* L10 FeNi (space group P4/mmm): r2SCAN, quasi-harmonic to first order mean linear thermal expansion at 300 K by r2SCAN 12.58 10⁻⁶/K, mean linear thermal expansion from 300 to 1000 K by r2SCAN 13.6 10⁻⁶/K, mean Grüneisen parameter at 300 K by r2SCAN 2.07, thermal pressure coefficient at 300 K by r2SCAN 7.14 MPa/K